Calculated properties

formula  space group  theory  remark  magnetic moment [μB/formula unit]
rhombohedral CsNb₃O₆  R3̄c, #167  r2SCAN+rVV10  -  0.00
trigonal InGaTeO₆  P312, #149  HSE06 hybrid DFT  -  0.00
MgMn6Ga3As3  P-6m2  DFT (PBE)  another spin order may be lower  12.66
HfAu3  Pmmn  r2SCAN meta-GGA  -  0.00
MgS2  Pa-3  HSE06 hybrid DFT  -  0.00
Ca2MoFeSi2  P-4m2  r2SCAN+rVV10  another spin order may be lower  2.23
rhombohedral Rb₂SnSi₂O₇  R3̄m, #166  DFT (PBE)  -  0.00
tetragonal NbCuSi  P4/nmm, #129  r2SCAN meta-GGA  -  0.00
rhombohedral Mn₂V₃GaS₈  R3̄m, #166  r2SCAN meta-GGA  not the ground state  16.00
tetragonal SmBiS  P4/nmm, #129  r2SCAN+rVV10  4f moments left out  0.00
orthorhombic RbY₂₀Ge₁₈Te₂  Cmmm, #65  r2SCAN meta-GGA  -  0.00
monoclinic Cs₃NaNp₂S₆  C2/m, #12  r2SCAN+rVV10  -  0.00
triclinic Li₄V₂O₇  P1, #1  r2SCAN+U  -  0.00
orthorhombic Rb₂PdC₂  Pbcn, #60  r2SCAN+rVV10  -  0.00
rhombohedral Ru₂Rh₂Co  R3m, #160  r2SCAN meta-GGA  another spin order may be lower  2.55
orthorhombic BaGa₄Te₇  Pmn2₁, #31  r2SCAN meta-GGA  -  0.00
orthorhombic MnCu₁₄Zn  Amm2, #38  r2SCAN meta-GGA  -  0.00
monoclinic Zn₃Mn₃O₈  C2/m, #12  r2SCAN meta-GGA  -  11.00
monoclinic CuFe₂O₄  P2₁/m, #11  r2SCAN+rVV10  -  1.00
hexagonal KAs₄O₆Cl  P6/mmm, #191  r2SCAN+rVV10  -  0.00
tetragonal Y₂CrAlO₆  P4/mmm, #123  DFT (PBEsol)  not the ground state  3.0
orthorhombic Ti₃SbN  Imma, #74  r2SCAN meta-GGA  -  0.00
orthorhombic Bi₅Ta₃O₁₅  Pnc2, #30  r2SCAN+rVV10  -  0.00
triclinic Na₂ZnSiSe₃S  P1, #1  r2SCAN+rVV10  -  0.00